Calculated properties

formula  space group  case  method  ZPL position for hole capture by a center of charge -1 [eV]  lattice relaxation energy for hole capture by the -1 charge state [eV]  mean phonon energy Eph for capture of a hole by the -1 charge state [meV]  lower bound on the Huang–Rhys factor S for hole capture in charge state -1  classical barrier for nonradiative hole capture in charge state -1 [eV]  PL peak position for radiative hole capture by the -1 charge state [eV]
BaTiF6  No. 166  O_F center  r2SCAN with HSE06 band edges  3.48  1.80  70  25.9  0.39  1.68